Simulation summary

| Crystal | Space group | Theory | Remark | Result |
|---|---|---|---|---|
| BaGeF6 | R-3m | r²SCAN+rVV10 | - | unit cell volume (hexagonal axes, 24 atoms) 325.2 Å³ |
| C42H18F8O4 | P-1 | r²SCAN+rVV10 | - | unit cell volume 717.1 Å³; number of formula units Z 1; volume per atom 9.960 Å³ |
| ScC8 | P6/mmm | DFT-r2SCAN | - | unit cell volume 84.69 Å³; number of atoms in the cell 9; volume per atom 9.410 Å³ |
| Li5CuF6 | C2/m | DFT-HSE06 | - | unit cell volume 212.4 Å³; number of atoms in the cell 24 |
| As3F | P-3 | r²SCAN+rVV10 | - | unit cell volume 584.6 Å³; number of formula units Z 6 |
| BAl2PAs2 | I-4m2 | DFT (LDA) | - | unit cell volume 221.4 Å³; number of atoms in the cell 12 |
| Ba3Cu6SiGe2 | C2/m | SevenNet-0 (machine-learned potential) | - | unit cell volume 530.9 Å³; number of formula units Z 2 |
| Si2CGe | I-42d | DFT-r2SCAN | - | unit cell volume (16 atoms) 238.3 Å³ |
| BaCaFeNbO6 | F-43m | MACE-MPA-0 (machine-learned potential) | - | unit cell volume 529.4 Å³; number of formula units Z 4 |
| TaRh | P4/mmm | DFT-r2SCAN | - | unit cell volume (2 atoms) 31.35 Å³; volume per atom 15.67 Å³ |
| CuMn4AlSe8 | F-43m | DFT-PBE | - | unit cell volume 1196 Å³; number of formula units Z 4 |
| orthorhombic perovskite terbium scandate | - | DFT-PBE | - | unit cell volume (20 atoms) 251.6 Å³; volume per atom 12.58 Å³ |
| Nd2Zn2Te | R-3m | DFT-r2SCAN | - | unit cell volume (hexagonal axes, Z = 3) 391.9 Å³ |
| Pd2InHf | P4/mmm | DFT-PBEsol | - | unit cell volume (Z = 1) 70.93 Å³ |
| lithium thiogallate (LiGaS2) | R3m | revPBE+D3(BJ) | - | unit cell volume (hexagonal axes, Z = 3) 227.8 Å³ |
| CsHgCl3 | Pmm2 | r²SCAN+rVV10 | - | unit cell volume 150.4 Å³; number of formula units Z 1 |
| RuW7 | Im-3m | DFT-PBEsol | - | unit cell volume (Z = 2) 247.3 Å³ |
| NiClI | R3m | PBE+D3(BJ) | - | unit cell volume (hexagonal axes, Z = 3) 215.3 Å³ |
| LaNiRhGaP | P4/nmm | DFT-r2SCAN | - | unit cell volume 167.0 Å³; number of atoms in the cell 10; volume per atom 16.70 Å³ |
| Sr2Pd4ZnSi3 | P-4m2 | SevenNet-0 (machine-learned potential) | - | unit cell volume 190.8 Å³; number of atoms in the cell 10; volume per atom 19.08 Å³ |
| cobalt(II) sulfide (CoS) | P4/nmm | HSE06+D3(BJ) | doubtful: it relaxed to a cell whose proportions differ from the given one's by over 8% | unit cell volume 59.31 Å³; number of formula units Z 2; volume per atom 14.83 Å³ |
| ScGa3InN5 | Imm2 | vdW-DF2 | - | unit cell volume 232.7 Å³; number of atoms in the cell 20 |
| In4AlP3Sb2 | Imm2 | PET-MAD-S 1.6 (machine-learned potential) | - | unit cell volume 560.2 Å³; number of formula units Z 2 |
| LaRuNAs | P4/nmm | BEEF-vdW | - | unit cell volume (Z = 2) 141.6 Å³ |